At the PET-MAD-S 1.6 (machine-learned potential) level, W8Ru [I4/mmm] shows a volume of the unit cell of 282.5 Å³ and a number of formula units Z of 2.
At the DFT-PBEsol level, Hf$_{4}$Ni$_{7}$Ge$_{6}$ [Im$\bar{3}$m, #229] shows a conventional cell volume (34 atoms) of 478.3 Å³.
According to DFT-PBEsol, ReMoO$_{6}$ [Pmm2, #25] has a cell volume of 108.1 Å³ and a number of atoms in the cell of 8.
According to DFT (r2SCAN), Ag2Ga3Al3 [R32] has a volume of the unit cell (hexagonal axes, 24 atoms) of 407.9 Å³ and a volume per atom of 16.99 Å³.
At the DFT-PBEsol level, GaB$_{4}$N$_{3}$P$_{2}$ [R3m, #160] shows a volume of the conventional unit cell (hexagonal axes) of 277.6 Å³ and a number of formula units Z of 3.
According to DFT-PBEsol, ScInO$_{3}$ [R32, #155] has a unit cell volume (hexagonal axes) of 364.4 Å³ and a number of atoms in the cell of 30.
At the r2SCAN+rVV10 level, HoScO$_{2}$Cl$_{2}$ [P2$_{1}$/m, #11] shows a unit cell volume (Z = 4) of 459.6 Å³.
According to DFT (r2SCAN), Ni$_{2}$Cu$_{4}$Al [R3m, #160] has a cell volume (hexagonal axes) of 242.7 Å³, a number of atoms in the cell of 21 and a volume per atom of 11.56 Å³.
At the DFT-PBEsol level, HoY2O4I [P4/mmm] shows a cell volume V (Z = 1) of 139.5 Å³.
At the DFT-PBEsol level, MnNi$_{2}$Si [Fm$\bar{3}$m, #225] shows a volume of the unit cell (16 atoms) of 177.6 Å³.
According to MACE-MPA-0 (machine-learned potential), BaMgAl$_{3}$ [F222, #22] has a cell volume of 505.6 Å³ and a number of formula units Z of 4.
According to DFT (LDA), Zn$_{2}$SO [P4/mmm, #123] has a cell volume of 50.13 Å³ and a number of formula units Z of 1.
At the r2SCAN+rVV10 level, MnAuAg [I4mm] shows a volume of the unit cell (6 atoms) of 98.46 Å³ and a volume per atom of 16.41 Å³.
At the DFT (r2SCAN) level, NaSrCu$_{2}$P$_{2}$ [Pnnm, #58] shows a unit cell volume (12 atoms) of 237.7 Å³ and a volume per atom of 19.81 Å³.
According to r2SCAN+rVV10, MoIr2Cu [P4/mmm] has a cell volume of 55.48 Å³ and a number of formula units Z of 1.
At the DFT-PBEsol level, ScNbO4 [P-4m2] shows a unit cell volume of 62.53 Å³ and a number of atoms in the cell of 6.